Calculated properties

compound & symmetry & theory & surface semilocal ionization energy [eV] & surface semilocal EA [eV] \\
\hline
CaY$_{3}$BiSi$_{3}$O$_{13}$(0001) surface & P-3 & r2SCAN meta-GGA & 5.96 & 1.33 \\